Computed values

Crystal  Space group  Theory  Magnetic moment [μB/formula unit]
W9Si  P4/mbm, #127  r2SCAN  0.00
OsO2  P21  PBEsol  0.00